First-principles data

GaAuHf$_{6}$ (Pm-3, cubic), 197Au Mössbauer parameters; DFT (r2SCAN); quadrupolar splitting for Au 0.00 mm/s